Formula & Space group & System & Functional & Remark & Result \\
\hline
hexagonal RbClF2 & P6_3/mmc, hexagonal & - & r2SCAN with spin–orbit coupling & - & SOC-induced valence-band spin splitting 0.00 meV; VB spin-splitting coefficient α 0.00 eV Å; spin splitting of the conduction band 0.00 meV; conduction-band spin-splitting coefficient α 0.00 eV Å \\
wurtzite GaN & P63mc & electrons & r2SCAN with spin–orbit coupling & - & (PF/τ)_max (300 K) 1.7 ×10¹⁰ W/(m K² s); (PF/τ)_max (600 K) 4.8 ×10¹⁰ W/(m K² s); (PF/τ)_max (900 K) 8.6 ×10¹⁰ W/(m K² s) \\
rhombohedral Sn2SeTe & R-3m, rhombohedral & - & DFT (PBEsol) & - & average volume per atom 28.6 Å^3/atom \\
trigonal RbNaPH & P3m1, trigonal & - & r2SCAN meta-GGA & - & directionally averaged hole effective mass (harmonic mean) 1.255 mₑ \\
FeSi-type RhSn & - & holes in the valence band & r2SCAN with spin–orbit coupling & The undoped crystal's own electrons and holes change the coefficient by 10 μV/K or more up to 10²¹ per cm³ at 300 K, up to 10²¹ at 600 K and up to 10²¹ at 900 K, and the second set's often at heavier doping and lower temperature too. Those values hang on the overlap, and on giving electrons and holes the same relaxation time. HSE06 gives these bands no gap & Seebeck coefficient α for a doping density of 1e+18/cm³ at 900 K 30 uV/K; Seebeck coefficient α for a doping density of 1e+19/cm³ at 900 K 30 uV/K; Seebeck coefficient α for a doping density of 1e+20/cm³ at 900 K 33 uV/K; Seebeck coefficient α for a doping density of 1e+21/cm³ at 900 K 50 uV/K \\
monoclinic BaW2TeO9 & P2_1, monoclinic & at a temperature of 300 K & r2SCAN meta-GGA & - & cubic anharmonic force as a percentage of the harmonic force at classical thermal displacements 14; four-phonon share of heat-carrying phonon scattering in per cent 13; Wigner coherence term as a percentage of total κL 26 \\
hexagonal RbKNaP & P6_3mc, hexagonal & - & DFT (PBEsol) & - & CBM effective mass 0.12 mₑ \\
triclinic Mg3Cd8ZnTe12 & P1, triclinic & - & HSEsol & - & average volume per atom 33.2 Å^3/atom \\